First-principles data

compound  space group  experiment  functional  remark  Debye temperature (elastic) [K]
IrTaO4  I41md  -  HSE06  -  446.9
alpha-tin(II) sulfide  Pnma  Debye temperature 270 K (orthorhombic, 80 K)  r2SCAN  -  212.0
ThBi  P63/mmc  -  PET-MAD-S 1.6 (machine-learned potential)  -  161.2
Ni4CuAgAl2  Cmmm  -  EAM (force field)  doubtful: it relaxed to a cell whose proportions differ from the given one's by over 8%  272.7